Crystal  Space group  Case  Functional  Lowest optical phonon at the zone centre (negative if imaginary) [cm⁻¹]
Pd$_{4}$Au  Immm, no. 71  +1% equibiaxial strain in (010)  EAM (force field)  61.03
Ga5N2PAs2  R3m  -  DFT-r2SCAN  49.89
CuRhF$_{6}$  P$\bar{3}$1c, no. 163  -  MACE-MPA-0 (machine-learned potential)  55.92
Ti$_{2}$AlN MAX phase  -  +2% axial strain in the [1$\bar{1}$00] direction  DFT-r2SCAN  107.9